orthorhombic SnGe3O8 (#71); r2SCAN; volume of the unit cell: 240.2 Å³; number of atoms in the cell: 24
monoclinic CsRb2Au3Sb2 (#12); PBEsol; volume of the unit cell: 525.5 Å³; number of atoms in the cell: 16